First-principles data

| crystal | symmetry | case | method | result |
|---|---|---|---|---|
| intermetallic SrRhSn | C2/m | - | r2SCAN meta-GGA | C44 21.3 GPa; C55 23.8 GPa; C66 37.4 GPa; C15 5.7 GPa; C25 13.1 GPa; C35 -7.0 GPa |
| intermetallic Sc3Co2In3 | P-62m | - | r2SCAN meta-GGA | density of electronic states at ε_F 0.56 per eV per atom |
| BiCuF6 (bismuth copper fluoride) | R-3 | - | r²SCAN and HSE06 | static relative permittivity 11.3 |
| HgBeTe2 | I-42d | electrons | r²SCAN + spin-orbit coupling | maximum PF/τ at 300 K 15 ×10¹⁰ W/(m K² s); maximum PF/τ at 600 K 44 ×10¹⁰ W/(m K² s); maximum PF/τ at 900 K 74 ×10¹⁰ W/(m K² s) |